NiTiO₃ (Pnma) by DFT-PBEsol (remark: another spin order may be lower) => total magnetic moment 2.00 μB per formula unit
monoclinic Cu2SiS3 (Cc) by DFT-r2SCAN => total spin moment per formula unit 0.00 μB
Fe₆Cu₃PdNi₂ (P4/mmm) by HSE12s (remark: another spin order may be lower) => magnetic moment 20.96 μB per formula unit
Fe2P-type Pt₂Ge by DFT-r2SCAN => net magnetic moment 0.00 μB/formula unit
MnNiAl₂ (P4/mmm) by DFT-r2SCAN => magnetic moment per formula unit 2.8 μB
MgTiBr₄ (R3̄m) by r2SCAN+rVV10 => net moment 0.00 μB/formula unit
ErHf (P6̄m2) by revPBE (remark: another spin order may be lower) => magnetic moment per formula unit 2.41 μB
V₄Ga₃Al₉ (Pmm2) by DFT-r2SCAN => magnetic moment 0.00 μB/formula unit